First-principles data

| formula | space group | functional | remark | net magnetic moment per f.u. [μB] |
|---|---|---|---|---|
| Nb3CrFe2C (niobium chromium iron carbide) | Fd-3m | DFT (r2SCAN) | - | 4.04 |
| BaSn2VF8 (barium tin vanadium fluoride) | P-1 | r2SCAN+U | - | 3.0 |
| CsGdO2 (cesium gadolinium oxide) | P6_3/mmc | RS-DDH | other calculations of this phase find no net moment | 7.0 |
| CrPt7 | Fm-3m | LAK | - | 1.43 |
| BaFeN3 (barium iron nitride) | Amm2 | DFT (r2SCAN) | - | 0.00 |
| Zr2WRu5B2 (zirconium tungsten ruthenium boride) | P4/mbm | DFT (r2SCAN) | - | 0.00 |
| Sc-Co-Ag compound Sc2CoAg | P4/mmm | DFT (PBEsol) | doubtful | 0.36 |
| LaFe2P2 (lanthanum iron phosphide) | I4/mmm | DFT (PBE) | - | 0.00 |
| CsY2CuSe4 (cesium yttrium copper selenide) | Cmcm | hybrid DFT (HSE06) | - | 0.00 |
| Al3Si4Sb3 | Imm2 | r2SCAN+rVV10 | - | 0.00 |
| H3Si2BO4 | I4_1 | DFT (PBE) | - | 0.00 |
| FeRhSb4 (iron rhodium antimonide) | P2/m | DFT (r2SCAN) | - | 0.00 |
| L21 GaMnRu2 | - | DFT (r2SCAN) | - | 0.00 |
| AuGd2P2As | Pnma | PBE+U | - | 0.00 |
| FeNb2S6 (iron niobium sulfide) | C2/m | SOGGA | other calculations of this phase find no net moment | 2.09 |
| CuMgV2O6 (copper magnesium vanadium oxide) | P2/c | r2SCAN+U | the magnetic order is undecided | 1.0 |
| LiCaUF8 (lithium calcium uranium fluoride) | I-4 | r2SCAN+U | - | 1.00 |
| CoTe (cobalt monotelluride) | P6_3/mmc | DFT (r2SCAN) | - | 0.00 |
| MgZnTiO4 (magnesium zinc titanium oxide) | Imma | DFT (r2SCAN) | - | 0.00 |
| LiFeCl4 (lithium iron chloride) | I-4 | hybrid DFT (HSE06) | another spin order may be lower | 5.00 |
| FePd5H (iron palladium hydride) | P3 | DFT (r2SCAN) | - | 4.53 |
| BaBe13 | Fm-3c | DFT (r2SCAN) | - | 0.00 |
| MnZrSe3 (manganese zirconium selenide) | Fddd | DFT (r2SCAN) | - | 0.00 |
| NbI2Cl | C2/m | r2SCAN+rVV10 | - | 0.00 |
| Sm6NpO12 | R-3 | DFT (r2SCAN) | 4f moments left out; the magnetic order is undecided | 1.00 |
| KBaUBr6 (potassium barium uranium bromide) | P-31c | r2SCAN+U | - | 3.00 |
| triclinic nickel(II) metavanadate | - | vdW-DF-C09 | - | 2.00 |
| RbCu3Br4 | P2 | DFT (r2SCAN) | - | 0.00 |
| CaIn2O2 (calcium indium oxide) | Ibam | DFT (r2SCAN) | - | 0.00 |
| NaZnAl2N3 (sodium zinc aluminum nitride) | Pnc2 | DFT (r2SCAN) | - | 0.00 |
| Cs4MgNi3F12 | R-3m | DFT (r2SCAN) | another spin order may be lower | 6.0 |
| Cs2BeCrCl6 (cesium beryllium chromium chloride) | P-1 | r2SCAN+rVV10 | - | 0.00 |